gold iron fluoride AuFeF₆ (space group P-1, #2)
functional: LDA+U
maximum spin magnetic moment on a single atom: 4.146 μ_B